First-principles data

r2SCAN run on CaYCuSe2S (Cmcm) finished: DOS effective mass m_d* of the conduction band = 0.75 m_e, N_C (300 K) = 1.6e+19 per cm³, gap to the next-higher conduction band = 0.37 eV, hole effective mass m_p* = 1.0 m_e, m*_DOS,h = 1.1 m_e, N_v at 300 K = 2.8e+19 per cm³
r2SCAN run on TmTl (Pm-3m) finished: compression modulus = 63 GPa
r²SCAN+rVV10 run on BaCuMgTe3 (Cmcm) finished: plasma energy = 2.07 eV, square root of the mean-square Fermi velocity = 3.07 ×10⁵ m/s, product of electrical resistivity ρ and carrier mean free path λ = 36.7 ×10⁻¹⁶ Ω m², lowest plasma frequency ω_p = 1.51 eV, plasma frequency along the direction where it is highest = 2.59 eV, ρλ product along the best axis = 23.2 ×10⁻¹⁶ Ω m²
r2SCAN run on La5AgSn3 (P63/mcm) finished: electronic density of states N(E_F) with SO coupling = 0.52 per eV per atom